Computed values

## Hg<sub>0.5</sub>Mg<sub>0.5</sub>S<sub>0.6875</sub>Te<sub>0.3125</sub>/Cd<sub>0.6875</sub>Mg<sub>0.3125</sub>Se heterojunction (substrate: GaSb(001))
HSE06 + SOC results
electron barrier from the first layer into the second: 0.274 eV
hole barrier from the first layer into the second: 0.449 eV
calculated first layer's gap: 1.198 eV
calculated second layer's gap: 1.921 eV

## CeY<sub>2</sub>NpO<sub>8</sub> [No. 47]
r2SCAN results
calculated band gap: 0.57 eV

## Tm<sub>3</sub>Fe<sub>5</sub>O<sub>12</sub> [No. 230]
r²SCAN+U+rVV10 results
shear modulus: 79 GPa
Young's modulus: 207 GPa

## BaMgCu<sub>2</sub> [No. 194]
PBEsol results
lowest optical phonon at the zone centre (negative if imaginary): 41.09 cm⁻¹

## AlMoF<sub>6</sub> [No. 225]
HSE06 results
sizes of the largest moments within atomic spheres (Mo): 1.76 μB

## C<sub>10</sub>H<sub>16</sub>CdN<sub>6</sub>NiO<sub>2</sub> [No. 15]
r²SCAN+rVV10 results
calculated least direct gap slope with log volume: 1.14 eV
hydrostatic bulk modulus: 15.4 GPa

## In<sub>0.6875</sub>Al<sub>0.3125</sub>As<sub>0.875</sub>P<sub>0.125</sub>/In<sub>0.375</sub>Al<sub>0.625</sub>As heterojunction (substrate: InP(001))
HSE06 + SOC results
electron barrier from the first layer into the second: 0.381 eV
hole barrier from the first layer into the second: 0.118 eV
calculated first layer's gap: 1.113 eV
calculated second layer's gap: 1.611 eV

## double perovskite La<sub>2</sub>MgPtO<sub>6</sub>
r2SCAN results
percent change of axes for 1 percent of volume (a): 0.21
percent change of axes for 1 percent of volume (b): 0.48
percent change of axes for 1 percent of volume (c): 0.26